Computed values

HSE run on LaCoIn₅ (space group P4/mmm, No. 123), +2.25% shear strain between [100] and [001] finished: electronic DOS in a window of about ±0.2 eV centered on the Fermi energy = 0.300 states/eV per atom
r2SCAN+rVV10 run on MgBeSe₂ (space group P4/nmm, No. 129) finished: magnetic moment per atom = 0.00 μ_B/atom
r²SCAN run on Cu₂GaS₃ (space group Imm2, No. 44) finished: real part of the relative permittivity at 633 nm = 2.9, imaginary permittivity ε″ at 633 nm = 0.59
the study of adsorption in HSE06+D4 (starting from r2SCAN's structures) run on CuIn5Te8 (space group C2), (121) surface, slab: large finished: E_ads of CO (HSE06+D4) = -0.77 eV
r²SCAN run on BaRh3Ga2 (space group P6/mmm) finished: rms Fermi velocity √⟨v_F²⟩ = 0.70 ×10⁶ m/s, logarithmic moment ωln of the Eliashberg function = 12 meV, ħω̄_2 = 14 meV, product λ⟨ω²⟩ of electron-phonon coupling strength and mean-square phonon energy = 77 meV², λ-weighted median phonon energy = 11 meV, highest phonon energy ħω_max = 35 meV
r²SCAN run on Ba₈MgAu₄ (space group C2/m, No. 12) finished: zz component of the Mg electric-field-gradient tensor in its principal axis system = -0.25 ×10²¹ V/m², electric field gradient asymmetry η at the magnesium nucleus = 0.78, Mg quadrupolar coupling constant CQ (absolute value) = 1.22 MHz, max. NQR freq. (Mg) = 0.334 MHz
HSE06 with spin–orbit coupling run on La2AlN3 (space group C2/c), holes finished: Seebeck coefficient S at T = 900 K and doping concentration 1e+18 cm⁻³ = 776 μV/K, Seebeck coefficient S at T = 900 K and doping concentration 1e+19 cm⁻³ = 578 μV/K, Seebeck coefficient S at T = 900 K and doping concentration 1e+20 cm⁻³ = 380 μV/K, Seebeck coefficient S at T = 900 K and doping concentration 1e+21 cm⁻³ = 193 μV/K
r²SCAN run on ScTa3C4 (space group Cmmm) finished: ⟨q_Bader⟩(Sc) = 1.71 e, ⟨q_Bader⟩(Ta) = 2.05 e, ⟨q_Bader⟩(C) = -1.96 e
r2SCAN+rVV10 run on Sn(100) on Sr2TiO4(001) (K2NiF4 structure) (remark: this method failed a lab check: a work of adhesion's change between two substrates) finished: work of separation = 0.75 J/m^2, work of adhesion (limited to the metal's work of cohesion) = 0.75 J/m^2, contact angle (CA) = 75 degrees
AM05 run on CdSbP (space group R3m, No. 160) finished: atomic volume = 22.8 Å3/atom
r²SCAN run on Sr4Ga3Si (space group Pmm2) finished: nearest-neighbour Ga–Ga distance = 2.56 angstrom, dNN(Ga–Si) = 2.62 angstrom, dNN(Sr–Ga) = 3.33 angstrom, dNN(Sr–Si) = 3.33 angstrom
r²SCAN run on Zr₅Rh₆In (space group Immm, No. 71) finished: real part of the relative permittivity at 633 nm = 1.3, imaginary permittivity ε″ at 633 nm = 15
r2SCAN+rVV10 run on Cs₂Hg₃Se₄ (space group Ibam, No. 72) finished: vibrational Helmholtz energy A_vib at 50 K = 13 meV atom⁻¹, vibrational Helmholtz energy A_vib at 100 K = 2 meV atom⁻¹, vibrational Helmholtz energy A_vib at 200 K = -35 meV atom⁻¹, vibrational Helmholtz energy A_vib at 298 K = -84 meV atom⁻¹, vibrational Helmholtz energy A_vib at 600 K = -280 meV atom⁻¹, vibrational Helmholtz energy A_vib at 1000 K = -599 meV atom⁻¹
GGA-PBEsol run on GaAlBAs₃ (space group Cm, No. 8) finished: bulk modulus B = 86 GPa
r2SCAN with HSE06 band edges run on Pr₅Si₂O₈(SeO₃)₃F (space group P-1, No. 2), praseodymium vacancy defect, site 2i at 0.35 0.47 0.26, in the growth that favours it most (remark: further charges may be stable) finished: formation energy with the Fermi level at midgap = 1.74 eV
PET-OMat-S (machine-learned potential) run on AgHg2AlS4 (space group I-42m) (remark: without LO-TO splitting) finished: ω_max(Γ) = 401 1/cm
r2SCAN+rVV10 run on film of CsH(100) [Fm-3m] on MoTe₂(0001) [P6₃/mmc] finished: work of separation = 0.261 J/m^2, d_min (film–substrate) = 3.92 angstrom, interface dipole potential = -1.04 eV
r²SCAN run on Ho5Ge3C (space group P63/mcm) finished: dNN(Ho–C) = 2.45 angstrom, dNN(Ho–Ge) = 2.99 angstrom
HSE run on BaCuO2 (space group Cmcm) finished: calculated minimum direct band gap = 3.24 eV
r²SCAN run on LaCu₃P₂ (space group C2/m, No. 12) (remark: metallic, and in good metals electrons carry most of the heat) finished: B/G = 2.46, vl = 4.56 km/s, transverse sound velocity = 2.34 km/s, Debye velocity = 2.62 km/s, Debye temperature = 307 K, κ_min = 0.80 W m⁻¹ K⁻¹
r2SCAN+rVV10 run on NdSI (space group R-3m, No. 166) finished: zz component of the S electric-field-gradient tensor in its principal axis system = -0.80 ×10²¹ V/m², electric field gradient asymmetry η at the sulfur nucleus = 0.00, S quadrupolar coupling constant CQ (absolute value) = 1.34 MHz, max. NQR freq. (S) = 0.672 MHz, zz component of the I electric-field-gradient tensor in its principal axis system = -2.90 ×10²¹ V/m², electric field gradient asymmetry η at the iodine nucleus = 0.00
r²SCAN run on YCo₂RhSi₂ (space group Imma, No. 74), (011)-oriented surface, outermost layer Y, subsurface 2 Co and, on the other side, outermost layer Si, subsurface Si and Co₂Rh₂ finished: mean surface excess energy per unit area = 2.44 J/m^2, mean surface stress (fxx + fyy)/2 (tension positive) = 1.6 N/m
r2SCAN+rVV10 with HSE06 band edges run on P4/mmm K2PdCl4(201) on P-4m2 AlInAs2(100) [zincblende (110)] finished: valence band offset (K₂PdCl₄ relative to AlInAs₂) = -2.61 eV, conduction band offset (K₂PdCl₄ relative to AlInAs₂) = -0.96 eV
HSE run on Ba₂OsH₆ (space group Fm-3m, No. 225), (111)-oriented surface, 13.8 Å film finished: calculated lowest direct bandgap = 2.456 eV
r²SCAN run on ZrPdZn₂ (space group Cmcm, No. 63) finished: ρλ along the worst axis = 14.0 ×10⁻¹⁶ Ω m²
HSE run on monoclinic AlNbO₄ (space group C2/m, No. 12), silicon replacing aluminum (remark: further charges may be stable) finished: E(0/1+) - E_VBM = 4.61 eV, E_CBM - E(0/1+) = 0.50 eV
r2SCAN+rVV10 run on PdSe₄S₂Br₂ (space group P-1, No. 2) finished: formation energy = -0.14 eV per atom
r²SCAN run on Nb₃SeS₃ (space group P6₃/m, No. 176) finished: real part of the relative permittivity at 633 nm = 10, imaginary permittivity ε″ at 633 nm = 9.1
r²SCAN run on Ti₂GaN (space group R3m, No. 160) finished: average QTAIM atomic volume of Ti = 10.0 Å^3, average QTAIM atomic volume of Ga = 20.4 Å^3, average QTAIM atomic volume of N = 11.2 Å^3
r2SCAN with spin–orbit coupling run on Ba4Zr3O10 (space group I4/mmm), holes finished: Seebeck coefficient S at T = 300 K and doping concentration 1e+18 cm⁻³ = 748 μV/K, Seebeck coefficient S at T = 300 K and doping concentration 1e+19 cm⁻³ = 550 μV/K, Seebeck coefficient S at T = 300 K and doping concentration 1e+20 cm⁻³ = 352 μV/K, Seebeck coefficient S at T = 300 K and doping concentration 1e+21 cm⁻³ = 161 μV/K
LDA run on Al2B3N5 (space group I-4m2) (remark: doubtful: it includes the strain energy of another functional's geometry) finished: formation energy = -1.37 eV per atom
r²SCAN run on Hf₄Zn₃Al (space group Pmm2, No. 25) finished: zz component of the Al electric-field-gradient tensor in its principal axis system = 2.28 ×10²¹ V/m², electric field gradient asymmetry η at the aluminum nucleus = 0.02, Al quadrupolar coupling constant CQ (absolute value) = 8.06 MHz, max. NQR freq. (Al) = 2.42 MHz